DFT results

PBEsol+DMFT predicts that Nb3CoAl3Ga2 [P-62m] has an electronic heat capacity coefficient γ of 33.903 mJ/(mol K²).
r²SCAN predicts that CaMg₂S₃ [P3̄m1, #164] has a vibrational entropy (50 K) of 6.0 J/(mol K), a vibrational entropy (100 K) of 36.6 J/(mol K), a vibrational entropy (200 K) of 105.6 J/(mol K), a vibrational entropy (298 K) of 157.2 J/(mol K), a vibrational entropy (600 K) of 256.8 J/(mol K) and a vibrational entropy (1000 K) of 331.8 J/(mol K).
PBEsol+DMFT predicts that NdRh₆Ge₄ [P6̄m2, #187] (at p = 16 GPa) has an electronic heat capacity coefficient γ of 9.03 mJ/(mol K²).
r²SCAN+rVV10 predicts that melt-quenched amorphous Ta₀.₅₈Si₀.₁₉Ti₀.₁₆Hf₀.₀₇O₂.₂₉ (remark: a learned potential made the glass) has a vibrational entropy at 300 K of 2.27 k_B per atom and a zero-point energy of 77.7 meV/atom.